Calculated properties

Compound, Space group, Case, Functional, Remark, Highest power factor over relaxation time (300 K) [×10¹⁰ W/(m K² s)], Highest power factor over relaxation time (600 K) [×10¹⁰ W/(m K² s)], Highest power factor over relaxation time (900 K) [×10¹⁰ W/(m K² s)]
monoclinic ordered In0.75Al0.25N, #8, holes, r²SCAN+SOC, "The undoped crystal's own electrons and holes change the coefficient by 10 μV/K or more up to 10¹⁹ per cm³ at 900 K, and the second set's often at heavier doping and lower temperature too. Those values, of which some even have their sign reversed, hang on the gap, and on giving electrons and holes the same relaxation time. r2SCAN usually makes a gap too narrow. HSE06 gives these bands a gap of 1.42 eV", 12, 35, 56
BaCu2GeS4, P3121, electrons, r²SCAN+SOC, -, 6.9, 16, 23